{"formula": "NaCrSnF6", "sg": "P-31c", "xc": "r2SCAN+U", "effective mass of holes in the a–b plane [mₑ]": 2.1, "m_h* (∥ c) [mₑ]": 1.3}
{"formula": "MnS", "sg": "P4_2/mnm", "case": "at 10 GPa", "xc": "DFT (r2SCAN)", "remark": "doubtful: the gap is so narrow that the bands may be inverted", "hole effective mass (harmonic mean over directions) [mₑ]": 0.585}
{"formula": "cubic CoGa(110)/cubic GeTe(100) interface", "xc": "r2SCAN+rVV10", "remark": "this method failed a lab check: work of separation", "ideal work of separation [J m-2]": 1.46}
{"formula": "TaRuSi", "sg": "Ima2", "xc": "DFT (r2SCAN)", "real part of the dielectric function at 633 nm": 13, "imaginary dielectric function ε_2(633 nm)": 26}
{"formula": "Rh3AuGe4", "sg": "Pm", "xc": "DFT (r2SCAN)", "elastic tensor component C11 [GPa]": 283, "elastic tensor component C12 [GPa]": 131, "elastic tensor component C13 [GPa]": 110, "elastic tensor component C22 [GPa]": 198, "elastic tensor component C23 [GPa]": 113, "elastic tensor component C33 [GPa]": 224}
{"formula": "Al3P2As", "sg": "P3m1", "case": "at 2 GPa", "xc": "N12-SX", "calculated E_g [eV]": 2.08}
{"formula": "HoAsO4", "sg": "I4_1/amd", "case": "N_O, in the growth that favours it most", "xc": "r2SCAN with HSE06 band edges", "formation energy (E_F = E_g/2) [eV]": 3.42}
{"formula": "Ca4AuIn", "sg": "C2/c", "xc": "DFT (r2SCAN)", "unscreened intraband plasma energy [eV]": 2.59, "lowest principal unscreened plasma frequency [eV]": 2.34, "lowest-energy plasmon [eV]": 10.02, "plasmonic FOM (−Re ε/Im ε) at 633 nm": 1.1, "solar-weighted absorptance of an optically thick sample [%]": 34, "light transmittance τ_v of a 10 nm layer [%]": 48}